Computed values

| Formula | Symmetry | Theory | Enthalpy of formation [eV atom⁻¹] |
|---|---|---|---|
| CsNa2CrS4 | I-42m | r²SCAN+rVV10 | -1.05 |
| Y6In2GaP3 | C2/m, No. 12 | PBEsol | -1.05 |